DFT results

HfB₂ deposited on β-Ga₂O₃(001) | r2SCAN | specific interface energy γi 0.11 J/m²
Zr₂Pd deposited on GaN(000-1) | r2SCAN | specific interface energy γi -0.77 J/m²
La₃Sn₇ deposited on AlP(001) | r2SCAN | specific interface energy γi 0.24 J/m²
Be deposited on SiGe(110) | r2SCAN | specific interface energy γi 1.62 J/m²